NpF3 in P63/mmc
functional: r²SCAN+rVV10
density: 9.25 g/cm³
energy above competing phases: 74 meV/atom
cohesive energy: 6.04 eV/atom
measured: NpF3 (P-3c1): density 9.12 g/cm³ (given as specific gravity)

FeCuCs2F6 in Fm-3m, #225
functional: r²SCAN+U
density: 5.25 g/cm³
energy above competing phases: 85 meV/atom

potassium vanadium trioxide in Cmcm, #63
functional: r²SCAN+U
density: 2.61 g/cm³
energy above competing phases: 10 meV/atom
measured: KVO3 (orthorhombic, Pbcm): density 2.848 g/cm³ (calculated from measured cell, X-ray density)

ZnIr3Mg2 in P6_3/mmc, #194
functional: r²SCAN
density: 11.96 g/cm³
energy above competing phases: 94 meV/atom
cohesive energy: 4.65 eV/atom
states at Fermi level: 0.64 per eV per atom

Hg2Li6S5 in C2/m, #12
functional: r²SCAN
density: 3.61 g/cm³
energy above competing phases: 29 meV/atom
cohesive energy: 3.03 eV/atom

cubic perovskite CsHgF3 in Pm-3m
functional: r²SCAN+rVV10
density: 6.84 g/cm³
energy above competing phases: -16 meV/atom
cohesive energy: 3.06 eV/atom

HfZnF6 in Fm-3m, #225
functional: r²SCAN
density: 4.59 g/cm³
energy above competing phases: 14 meV/atom
cohesive energy: 5.14 eV/atom

ZnCoGe in F-43m, #216
functional: r²SCAN
density: 7.60 g/cm³
cohesive energy: 3.28 eV/atom
states at Fermi level: 0.697 per eV per atom

MoTl3Cl5 in C2, #5
functional: r²SCAN
density: 5.39 g/cm³
energy above competing phases: 51 meV/atom
cohesive energy: 3.17 eV/atom

Ta2CuSnAs4 in I-42m, no spin
functional: r²SCAN
density: 7.10 g/cm³
cohesive energy: 4.18 eV/atom
states at Fermi level: 0.79 per eV per atom

MnCuOF2 in C2, #5
functional: r²SCAN+rVV10
density: 4.64 g/cm³
energy above competing phases: 109 meV/atom
cohesive energy: 4.40 eV/atom

AgVF7 in Imma
functional: r²SCAN+U
density: 3.44 g/cm³

nickel monohydride in Fm-3m, #225
functional: r²SCAN+rVV10
density: 8.03 g/cm³
cohesive energy: 3.65 eV/atom
states at Fermi level: 0.37 per eV per atom

Mn4HfP2 in P4_2/mnm, #136
functional: r²SCAN
density: 8.48 g/cm³
energy above competing phases: 50 meV/atom
cohesive energy: 4.36 eV/atom
states at Fermi level: 0.73 per eV per atom

L12 trinickel aluminide
functional: r²SCAN
density: 7.69 g/cm³
energy above competing phases: -34 meV/atom
cohesive energy: 4.81 eV/atom
states at Fermi level: 0.51 per eV per atom
measured: density 7.4 g/cm³ (L12), cohesive energy 4.62 eV per atom (L1_2)

SrCo2V2O8 in I41cd
functional: r²SCAN+U
density: 4.55 g/cm³
energy above competing phases: -11 meV/atom

VNbF6 in P-1, #2
functional: r²SCAN+U
density: 3.70 g/cm³

Ag3AsSe3 in R3c, #161
functional: PBE
density: 6.02 g/cm³
energy above competing phases: 11 meV/atom
cohesive energy: 2.73 eV/atom

Ga2Ca5As6 in Pbam, #55
functional: r²SCAN
density: 4.22 g/cm³
energy above competing phases: -16 meV/atom
cohesive energy: 3.69 eV/atom
measured: density 4.218 g/cm³ (orthorhombic, X-ray density)

ScGeH in I4_1/amd, #141
functional: r²SCAN
density: 4.99 g/cm³
energy above competing phases: 40 meV/atom
cohesive energy: 4.05 eV/atom
states at Fermi level: 0.25 per eV per atom

AcTaO4 in Cmc21
functional: r²SCAN
density: 9.18 g/cm³
energy above competing phases: -86 meV/atom
cohesive energy: 7.34 eV/atom

OsSeS in Pmn21
functional: r²SCAN
density: 9.79 g/cm³
energy above competing phases: 40 meV/atom
cohesive energy: 4.88 eV/atom

CsPtTl in Pnma
functional: PBE
density: 9.44 g/cm³
energy above competing phases: 15 meV/atom
cohesive energy: 2.83 eV/atom
states at Fermi level: 0.27 per eV per atom

BaUO2Br6 in P1
functional: PBEsol
density: 4.54 g/cm³

indium sesquitelluride in P2_1, #4
functional: r²SCAN+rVV10
density: 5.36 g/cm³
cohesive energy: 2.87 eV/atom
measured: In2Te3 (F-43m): cohesive energy 2.72 eV per atom (heats of formation); In2Te3 (sphalerite, F-43m): density 5.8 g/cm³ (high-temperature form)

AsF5 in P63/mmc
functional: r²SCAN+D4
density: 3.32 g/cm³
energy above competing phases: -226 meV/atom

WMnMg2O6 in R3, #146
functional: r²SCAN+U
density: 5.88 g/cm³
energy above competing phases: 31 meV/atom

Bi2Si2O7 in P2_1/m, #11
functional: r²SCAN
density: 6.34 g/cm³
energy above competing phases: 49 meV/atom
cohesive energy: 5.32 eV/atom

Rh3VGe2 in Pmn2_1, #31
functional: r²SCAN
density: 9.86 g/cm³
energy above competing phases: 36 meV/atom
cohesive energy: 5.30 eV/atom
states at Fermi level: 0.54 per eV per atom

In2AgPtMg2 in F222, #22
functional: PBE
density: 7.73 g/cm³
energy above competing phases: 65 meV/atom
cohesive energy: 2.93 eV/atom
states at Fermi level: 0.38 per eV per atom

Au2MnGa in I4/mmm
functional: r²SCAN
density: 13.07 g/cm³
energy above competing phases: 60 meV/atom
cohesive energy: 3.45 eV/atom
states at Fermi level: 0.25 per eV per atom

scheelite lutetium orthoniobate in I4_1/a, #88
functional: r²SCAN
density: 7.73 g/cm³
energy above competing phases: -102 meV/atom
cohesive energy: 7.11 eV/atom